SrNiZn (C2/m) by r2SCAN => permittivity at 633 nm (ε1) -2.9, permittivity at 633 nm (ε2) 16
Ba₂PtO₈H₈ (No. 61) by HSE06 => calculated least direct gap 4.40 eV, calculated band gap with spin-orbit coupling 4.37 eV, calculated least direct gap with spin-orbit coupling 4.37 eV
Bi₅CsS₈ (No. 12) by r2SCAN+rVV10 => bulk over shear modulus 2.23, longitudinal sound speed 3.07 km/s, transverse sound speed 1.63 km/s, mean sound speed 1.82 km/s, Debye temperature 177 K, minimum lattice thermal conductivity 0.38 W/(m K)
Ge₁₋ₓSnₓ (x = 0.0625)/Si₁₋ₓGeₓ (x = 0.46875) interface on Si₀.₇₅Ge₀.₂₅(001) by HSE06+SOC => electron barrier from the first layer into the second -0.184 eV, hole barrier from the first layer into the second 0.703 eV, calculated first layer's gap 0.401 eV, calculated second layer's gap 0.920 eV
Mn₃Fe₂WP₆O₂₄ (No. 1) by r2SCAN+U => elastic constant (C11) 144 GPa, elastic constant (C12) 75.8 GPa, elastic constant (C13) 78.1 GPa, elastic constant (C22) 150 GPa, elastic constant (C23) 70.8 GPa, elastic constant (C33) 184 GPa
BeAg₂GeO₄ (No. 82) by r2SCAN => refractive indices for light polarised (across c) 2.094, refractive indices for light polarised (along c) 2.058
HgHfCl6 (R-3), +4.5% uniaxial strain along [0001], other dimensions held by PBEsol => lowest optical phonon at the zone centre (negative if imaginary) 42.10 cm⁻¹, mean electronic relative permittivity 4.535, long-wavelength refractive index (mean over directions) 2.130, birefringence (extraordinary less ordinary index) 0.105
Co₅Cr (No. 8) by r2SCAN => volume 10.9 Å³ per atom
Sr2Ru2GeSi (P4mm), (001) surface, ending in Sr over Si by r2SCAN => work function 2.42 eV
Cd₈Sr₃Ge₄ (No. 139), (101) slab, top layer Cd, then Cd and Ge by r2SCAN => work function 3.82 eV
HfBiLiS₄ (No. 74) by r2SCAN => electron mass (along a) 0.29 m_e, electron mass (along b) 1.2 m_e
HfZrTiPd4P4 (Pm) by r2SCAN => nearest neighbours (Pd–P) 2.38 Å, nearest neighbours (Ti–P) 2.45 Å, nearest neighbours (Hf–P) 2.64 Å, nearest neighbours (Zr–P) 2.68 Å